Calculated properties

crystal & space group & functional & calculated density [g/cm^3] & E_compound − E_competing phases [meV/atom] \\
\hline
Mn3(AsO4)2 & P21/c & r2SCAN+U & 4.32 & -17 \\